DFT results

Within r2SCAN, Pr12Re5C15 (space group P-62m, No. 189) is found to have a conventional cell volume of 574.7 Å³ and a number of formula units Z of 1.

Within LDA, Cu2HgSnS4 (space group I-42m, No. 121) is found to have a conventional cell volume (Z = 2) of 324.0 Å³.

ZnGeBiAs (space group R3m, No. 160) was studied in r2SCAN+rVV10, where its conventional cell volume (hexagonal axes) equals 323.9 Å³, its number of formula units Z equals 3 and its volume per atom equals 26.99 Å³.

Within PBEsol, Sb3N5 (space group C2/c) is found to have a conventional cell volume (Z = 4) of 553.4 Å³ and a volume per atom of 17.29 Å³.